Simulation summary

formula; symmetry; method; remark; result
orthorhombic Zr2TaRu6In3; Cmmm; MACE-MPA-0 (machine-learned potential); -; unit cell volume (24 atoms) 406.2 Å³
cubic Hf2MoNi; Fm-3m; r2SCAN meta-GGA; -; "unit cell volume 270.1 Å³; number of atoms in the cell 16"
Mg3Ir2RhGa3; P-62m; DFT (PBEsol); -; unit cell volume (Z = 1) 137.9 Å³
tetragonal Sr3Zn; P4/mmm; PET-MAD-S 1.6 (machine-learned potential); -; "unit cell volume 167.2 Å³; number of formula units Z 1"
tetragonal ScGaAs2O8; P-4; MACE-MPA-0 (machine-learned potential); -; "unit cell volume (12 atoms) 236.2 Å³; volume per atom 19.69 Å³"
monoclinic Pb2SiSe4; P2_1/c; r2SCAN+rVV10; -; unit cell volume (Z = 4) 794.9 Å³
hexagonal YCoNi4; P-6m2; r2SCAN meta-GGA; -; "unit cell volume 80.10 Å³; number of formula units Z 1"
ScCmSe3; Cmcm; r2SCAN meta-GGA; -; "unit cell volume (20 atoms) 485.4 Å³; volume per atom 24.27 Å³"
AgIn3P2Te2; Cm; r2SCAN meta-GGA; -; unit cell volume (Z = 2) 474.1 Å³
hexagonal KCaScF6; P-6; DFT (PBEsol); -; "unit cell volume 108.9 Å³; number of atoms in the cell 9"
tetragonal LaLuS2; P4/mmm; r2SCAN meta-GGA; -; unit cell volume (Z = 1) 90.51 Å³
YSc2InN4; Pmmm; HSE06 hybrid DFT; -; "unit cell volume 99.67 Å³; number of formula units Z 1"
orthorhombic ordered Hf1.5Ti0.5VSi2Ge; Pmm2; TM; doubtful: the cell isn't fully relaxed; "unit cell volume 185.1 Å³; number of atoms in the cell 12"
orthorhombic ZnGeO3; Amm2; SevenNet-l3i5 (machine-learned potential); -; "unit cell volume (10 atoms) 148.6 Å³; volume per atom 14.86 Å³"
CoSnGe; P21; r2SCAN meta-GGA; -; "unit cell volume 1623 Å³; number of formula units Z 26; volume per atom 20.81 Å³"
Fe8Ni2InGa3; Pm; DFT (PBEsol); -; "unit cell volume 167.3 Å³; number of formula units Z 1"
tetragonal NaMn2SbTe; I4_1md; r2SCAN meta-GGA; -; "unit cell volume 552.4 Å³; number of formula units Z 4"
rhombohedral LiBe2AlC2; R3m; r2SCAN meta-GGA; -; "unit cell volume (hexagonal axes, 18 atoms) 148.9 Å³; volume per atom 8.270 Å³"
RbTlCdBr4; P21/m; r2SCAN+rVV10; -; "unit cell volume 493.9 Å³; number of atoms in the cell 14; volume per atom 35.28 Å³"
tetragonal VNiPd2; P4/mmm; r2SCAN meta-GGA; -; "unit cell volume (4 atoms) 53.80 Å³; volume per atom 13.45 Å³"
tetragonal MgHgTe2; P-4m2; PET-OMAD-S (machine-learned potential); -; "unit cell volume 135.8 Å³; number of formula units Z 1"
orthorhombic PrNiGe2; Cmcm; r2SCAN meta-GGA; -; "unit cell volume 301.1 Å³; number of atoms in the cell 16"
Zr3Mo5; Im-3m; DFT (PBEsol); -; "unit cell volume 274.7 Å³; number of formula units Z 2"
monoclinic Ag4Cu5; C2/m; DFT (PBEsol); -; "unit cell volume 247.7 Å³; number of atoms in the cell 18; volume per atom 13.76 Å³"